r2SCAN with HSE06 band edges gives a Ge interstitial (Ge_{i}) in Zr3GeO8 in I-42m, No. 121 (remark: further charges may be stable) a PL FWHM (300 K, electron capture, initial charge +3) of 0.80 eV. r2SCAN predicts that Pd7SnSe2 in I4/mmm, No. 139 has a bare intraband plasma frequency ħω_p of 3.77 eV, a lowest principal unscreened plasma frequency of 3.49 eV, a LSPR quality factor −ε′/ε″ (λ = 633 nm) of 0.38, an absorptance averaged over the solar spectrum in the opaque limit of 40 %, a luminous transmittance T_lum for a 10 nm thin film of 33 % and a spectral extent of optical hyperbolicity of 0.00 eV. r2SCAN+U gives RbVP2O7 in P21/c, No. 14 an elastic constant C44 of 30.2 GPa, an elastic constant C55 of 37.0 GPa, an elastic constant C66 of 67.3 GPa, an elastic constant C15 of 0.8 GPa, an elastic constant C25 of 6.8 GPa and an elastic constant C35 of -1.6 GPa. r2SCAN predicts that the GaN/a-Zn0.8Mg0.2O interface (remark: a learned potential made the glass) has an insulator mass density ρ of 4.860 g/cm³ and an optical dielectric constant of the insulator of 3.910. r2SCAN+D4 gives a neutral O vacancy defect (v_{O}) (site 1 of 3) in K2S2O5 in P21/m, No. 11 (36-atom cell, μi = μi(pure element)) (remark: doubtful: it includes the strain energy of another functional's geometry) a defect formation enthalpy ΔHf of 2.91 eV. SCAN gives CaHgZnSi2 in I-4m2, No. 119 (remark: doubtful: it includes the strain energy of another functional's geometry) an E_form of -0.20 eV/atom. r2SCAN+rVV10 predicts that TlAgBiBr6 in P-31c, No. 163 has a ħω_p of 1.44 eV, a root-mean-square Fermi velocity of 1.96 ×10⁵ m/s, a ρ0 × λ of 51.1 ×10⁻¹⁶ Ω m², a lowest plasma frequency ωp of 1.36 eV, a largest principal plasma frequency of 1.57 eV and a product of resistivity and electron mean free path along the most favourable axis of 44.6 ×10⁻¹⁶ Ω m². r2SCAN+rVV10 predicts that C18H20CuN4O6 in P-1 has a ratio of bulk to shear moduli (K/G) of 2.44, a P-wave velocity VP of 3.68 km s⁻¹, a sound velocity vT (shear mode) of 1.89 km s⁻¹, an average sound velocity of 2.12 km s⁻¹, a characteristic Debye temperature Θ of 300 K and an amorphous limit of the lattice thermal conductivity of 0.94 W/m-K.